DFT results

DFT-PBEsol gives V3W5 (Im-3m, cubic) (+1.2% axial strain in the [111] direction) (remark: doubtful) a strain energy per atom of 1.741 meV/atom. PBEsol+D3 gives Te (P3121) (+1% uniaxial strain along [0001], other dimensions held) (remark: doubtful: it relaxed to a cell whose proportions differ from the given one's by over 8%) a strain energy per atom of 0.816 meV/atom and an axial stress under uniaxial loading (tensile positive) of 0.955 GPa. GFN1-xTB (tight binding) gives h-boron nitride (P63/mmc, hexagonal) (ε = -3.6% along [1-100], all other strain components zero) a strain energy per atom of 33.34 meV/atom and an axial stress under uniaxial loading (tensile positive) of -33.28 GPa. rigid-ion Morse (force field) gives ordered Ba0.8Sr0.2O (I4/m, tetragonal) (+1.12% shear deformation between [110] and [001]) a strain energy per atom of 0.148 meV/atom and a shearing stress (τ) of 0.209 GPa. DFT-r2SCAN gives ZnZrF6 (zinc hexafluorozirconate) (R-3, rhombohedral) (-1.6% axial strain in the [0001] direction) a strain energy per atom of 0.312 meV/atom and an axial stress under uniaxial loading (tensile positive) of -0.301 GPa. rev-vdW-DF2 gives S4Se2TiZr2 (P3m1, trigonal) (ε = +3% along [11-20], all other strain components zero) a strain energy per atom of 6.878 meV/atom and an axial stress under uniaxial loading (tensile positive) of 3.425 GPa. WC predicts that cubic cadmium sulphide (F-43m, cubic) (under biaxial strain of +3% in the (111) plane, other dimensions fixed) has a strain energy per atom of 18.16 meV/atom and an average in-plane stress (tensile positive) of 3.703 GPa. GFN1-xTB (tight binding) predicts that B3N2As (I-4m2) (-2.4% uniaxial strain along [001]) has a strain energy per atom of 6.406 meV/atom and an axial stress under uniaxial loading (tensile positive) of -10.25 GPa.